Simulation summary

compound  symmetry  case  functional  remark  result
monoclinic CsCuGeF₆  C2  -  HSE06  -  theoretical min. direct gap 3.74 eV; theoretical band gap with SOC 3.62 eV
triclinic Sc₂Si₄O₁₁  P1̄  -  r2SCAN+D3(BJ)  without LO-TO splitting  highest phonon wavenumber at q = 0 (without LO–TO splitting) 1088 cm^-1
trigonal Ca₃PdGa₃Ge₂  P31m  neutral germanium on the palladium site, 54-site supercell  vdW-DF-cx  -  N(E) within ~0.4 eV of EF 0.268 states/eV per atom
monoclinic RbSr₂NpO₆  P2₁/c  -  r²SCAN  -  shortest Np–O distance 1.98 Å; shortest Sr–O distance 2.48 Å; shortest Rb–O distance 2.62 Å
Bi2Fe2Al2O9  Pbam  -  HSE06  -  theoretical min. direct gap 4.11 eV; theoretical band gap with SOC 3.93 eV
tetragonal Ga₂GeTe  I4̄2d  temperature: 600, bands: hse06, carriers: electrons, doping: 19  r2SCAN's bands fitted to HSE06's (with spin-orbit coupling)  -  Eg of the adopted band structure in HSE06 with spin-orbit interaction 1.00 eV
rhombohedral Co₅Cu₃  R3̄m  +0.75% (0001) biaxial strain  PET-OMat-S (machine-learned potential)  -  volume per atom 11 Å³/atom
C13H8Br3CuN2O  Pc  -  r2SCAN + SOC  -  r2SCAN gap with SOC 1.51 eV